DFT results

Within SevenNet-l3i5 (machine-learned potential), SrCu2Te2 (P-3m1) is found to have a unit cell volume (5 atoms) of 130.1 Å³.
Within AM05, Ta3VC2 (P63/mmc) (remark: doubtful) is found to have a unit cell volume of 155.5 Å³, a number of atoms in the cell of 12 and a volume per atom of 12.96 Å³.
YCr2SiP (I4mm) was studied in TM (remark: not the ground state), where its unit cell volume equals 150.1 Å³, its number of formula units Z equals 2 and its volume per atom equals 15.01 Å³.
PbSnO3 (P4mm) was studied in DFT-LDA, where its unit cell volume equals 68.37 Å³ and its number of formula units Z equals 1.